DFT results

| Formula | Space group | Functional | Result |
|---|---|---|---|
| Bi3SbS4Br4 | P1 | PET-OMAD-S+D3(BJ) (machine-learned potential) | volume of the conventional unit cell (12 atoms) 300.6 Å³; volume per atom 25.05 Å³ |
| NiCoAl5 | P4/mmm | DFT (r2SCAN) | volume of the conventional unit cell 98.25 Å³; number of atoms in the cell 7; volume per atom 14.04 Å³ |
| W14TaMo | I-42m | DFT (PBEsol) | volume of the conventional unit cell 512.7 Å³; number of formula units Z 2 |
| CuAu-ordered CuAlSe2 | - | rVV10 | volume of the conventional unit cell 87.49 Å³; number of formula units Z 1 |